| compound | space group | system | functional | remark | result |
|---|---|---|---|---|---|
| monoclinic Sc3Cu2CsTe6 | #12 | - | r2SCAN+rVV10 | - | hole mass (along b) 0.13 m_e; hole mass (at 3° from [10−1]) 0.40 m_e; hole mass (at 27° from the normal to the ab plane) 1.2 m_e |
| orthorhombic NiYbB4 | #55 | - | r²SCAN | - | interband ε2 (0.5 eV) 59; interband ε2 (0.75 eV) 49; interband ε2 (1 eV) 32; interband ε2 (1.25 eV) 23; interband ε2 (1.5 eV) 19; interband ε2 (2 eV) 13 |
| monoclinic Al2O3 | #12 | migration of the P interstitial, θ-phase, q = -1 | r²SCAN | The lowest form's or the saddle's largest moves, in the smaller cell and then in HSE06, add up to over 0.8 Å, so HSE06's value is less sure | migration barrier (along [0 1 0]) 0.61 eV; upper bound on the migration barrier (within the (2 0 -1) plane) 3.33 eV |
| rhombohedral In7N2P4As | #160 | - | GGA-PBEsol | - | lowest optical phonon at the zone centre (negative if imaginary) 27.53 cm⁻¹ |
| monoclinic Cu3AsSe2S2 | #5 | - | r²SCAN | - | rms displacement at 298 K (Se, a) 0.102 Å; rms displacement at 298 K (Se, b) 0.101 Å; rms displacement at 298 K (Se, c) 0.099 Å; rms displacement at 298 K (S, a) 0.101 Å; rms displacement at 298 K (S, b) 0.100 Å; rms displacement at 298 K (S, c) 0.101 Å |
| Zr2TiS3Se3 | - | sheet | GGA-PBEsol | - | electron affinity 5.5 eV |
| tetragonal CrTlBrCl2 | #123 | - | r2SCAN+U+rVV10 | - | calculated band gap with spin-orbit coupling 0.00 eV |
| orthorhombic TaO2I | #63 | temperature: 300 K | r2SCAN+rVV10 | - | frequency below which heat is carried in 100 nm grains (50%) 82 cm-1; frequency below which heat is carried in 100 nm grains (90%) 288 cm-1 |
| rhombohedral AlAg3Sc4 | #166 | - | r²SCAN | - | states at the Fermi level per eV per atom of its element (Sc 3d) 0.97; states at the Fermi level per eV per atom of its element (Ag 4d) 0.077; states at the Fermi level per eV per atom of its element (Al 3p) 0.36 |
| cubic In3S4 | #227 | - | r²SCAN | - | resistivity rise at 300 K 0.35 % per K; resistivity at 77 K 28 μΩ cm; resistivity of 8nm wire along best of three axes at 300 K 170 μΩ cm; current weighted mean free path at 300 K 1.8 nm; Drude lifetime at 300 K 2.7 fs; electronic thermal conductivity by Wiedemann Franz at 300 K 5.0 W/(m K) |
| orthorhombic MoTm2SbO8 | #65 | - | r2SCAN+U shifted to the HSE06 gap | - | refractive index at long wavelengths 2.16; electronic permittivity 4.68; refractive index at 589 nm 2.27; birefringence at long wavelengths 0.281; birefringence at 589 nm 0.345; Abbe number 13 |
| tetragonal Al4CoY2Ge2 | #139 | - | r²SCAN | - | bulk modulus 99 GPa |
| Sr7LaV4O16 | P4mm | - | r²SCAN | the magnetic order is undecided | largest atomic moment 1.07 μB; magnetisation 0.01 T; size of the spin polarisation at Fermi level 56 %; lead of parallel spins over the best other order -1 meV per magnetic atom |
| trigonal Ti6ON | #163 | - | r²SCAN | - | mean Bader charge (Ti) 0.56 e; mean Bader charge (O) -1.48 e; mean Bader charge (N) -1.90 e |
| monoclinic Zr3Ba2O8 | #12 | conduction electrons | HSE06 + SOC | - | highest power factor over relaxation time (300 K) 7.5 ×10¹⁰ W/(m K² s); highest power factor over relaxation time (600 K) 24 ×10¹⁰ W/(m K² s); highest power factor over relaxation time (900 K) 39 ×10¹⁰ W/(m K² s) |
| rhombohedral CoSiF6 | #148 | - | r2SCAN+U | - | electrons per atom (filled shells, Co 3d) 7.1; band centre from the valence band top (filled shells, Co 3d) -1.97 eV; electrons per atom (filled shells, Si 3p) 0.6; band centre from the valence band top (filled shells, Si 3p) -6.37 eV; electrons per atom (filled shells, F 2p) 5.7; band centre from the valence band top (filled shells, F 2p) -4.10 eV |